DFT results

Crystal	Symmetry	Method	Result
BeTh2SiC	P21/m, No. 11	r2SCAN	shortest Be–C distance 1.73 Å; shortest Be–Si distance 2.30 Å; shortest Th–C distance 2.44 Å
HfNpSe4	Imma, No. 74	r2SCAN+rVV10	shortest Hf–Se distance 2.67 Å; shortest Np–Se distance 2.82 Å
RuMoVNb	F-43m, No. 216	r2SCAN	shortest Nb–Mo distance 2.69 Å; shortest Nb–Ru distance 2.69 Å; shortest V–Mo distance 2.69 Å
Ga3Au2Ca	C2/m, No. 12	r2SCAN	shortest Ga–Ga bond length 2.42 Å; shortest Au–Ga distance 2.57 Å; shortest Ca–Ga distance 3.08 Å
RbAgH2F4	I222, No. 23	r2SCAN	shortest H–F distance 1.14 Å; shortest Ag–F distance 2.38 Å; shortest Rb–F distance 2.83 Å
CmSbO4	P21/c, No. 14	r2SCAN	shortest Sb–O distance 1.94 Å; Cm–O nearest-neighbor distance 2.30 Å
SrSiAs2O8	C2/m, No. 12	r2SCAN	shortest As–O distance 1.65 Å; shortest Si–O distance 1.73 Å; shortest Sr–O distance 2.58 Å
Ga2Au4Cu3	C2/m, No. 12	r2SCAN	shortest Cu–Ga distance 2.61 Å; shortest Cu–Au distance 2.67 Å
Ag5Se	P-62m, No. 189	r2SCAN	shortest Ag–Ag bond length 2.91 Å; shortest Ag–Se distance 2.95 Å
Mn2N	C2/m	r2SCAN	shortest Mn–N distance 1.97 Å
Mo3W2Ta	P4/mmm, No. 123	r2SCAN	shortest W–Mo distance 2.73 Å; shortest Ta–Mo distance 2.78 Å
SrGa3Ge	I4mm	r2SCAN	shortest Ga–Ge distance 2.53 Å; shortest Ga–Ga bond length 2.61 Å; shortest Sr–Ga distance 3.41 Å